DFT results

formula	space group	method	CBM effective mass [m0]
CsRbTlInTe2	Pm	HSE06	0.47